Computed values

formula  space group  method  ω_p [eV]  r.m.s. Fermi speed [×10⁵ m/s]  ρ_0 × λ [×10⁻¹⁶ Ω m²]  plasma frequency along the direction where it is lowest [eV]  largest principal plasma frequency [eV]  resistivity × MFP along the best axis [×10⁻¹⁶ Ω m²]
Ga5CoLi  P4/mmm, tetragonal  DFT (r2SCAN)  5.62  7.38  12.6  5.53  5.80  11.3